r2SCAN meta-GGA run on La8PbGe5 (I-4, #82) finished: exothermicity of the reaction with Mg(s) = 0.07 eV per Mg atom, first-step magnesium uptake by weight of starting material = 18.1 %